Simulation summary

DFT-r2SCAN gives amorphous Mg42Al33Si25 oxide (remark: a learned potential made the glass) a formation energy of -2.986 eV/atom. r2SCAN+D3 predicts that amorphous Ge38As15S47 (remark: a learned potential made the glass) has a formation energy of -0.154 eV/atom.